First-principles data

## CuPt₂Mo₂ (I4mm)
RPBE results
unit-cell volume: 150.4 Å³
number of atoms in the cell: 10
volume per atom: 15.04 Å³

## AlRu₂Ta (P4/mmm)
DFT-PBE results
unit-cell volume: 59.21 Å³
number of formula units Z: 1

## Mn2OSe (R-3m)
SevenNet-l3i5 (machine-learned potential) results
unit-cell volume (hexagonal axes): 180.3 Å³
number of formula units Z: 3

## Cu₁₆YBa₇O₁₆ (I4̄2m)
r2SCANh results
unit-cell volume (Z = 2): 1282 Å³

## FeZnTe₂ (Pmmm)
MACE-MPA-0 (machine-learned potential) results
remark: doubtful
unit-cell volume (Z = 1): 90.95 Å³

## Ti₂Ta (P6₃/mmc)
DFT-PBEsol results
unit-cell volume (Z = 4): 198.2 Å³

## NbLu₂YO₇ (Cmcm)
DFT (r2SCAN) results
unit-cell volume (44 atoms): 558.7 Å³
volume per atom: 12.70 Å³

## AlCaBa₂ (P4mm)
OFR2 results
unit-cell volume (4 atoms): 168.4 Å³